First-principles data

| Formula | Symmetry | Theory | Remark | Result |
|---|---|---|---|---|
| CaGe2O5 | P-1 | MACE-MPA-0 (machine-learned potential) | doubtful | unit-cell volume 190.3 Å³; number of atoms in the cell 16 |
| In4GaAlP6 | Cm, #8 | PET-MAD-S 1.6 (machine-learned potential) | - | unit cell volume (Z = 2) 571.6 Å³; volume per atom 23.82 Å³ |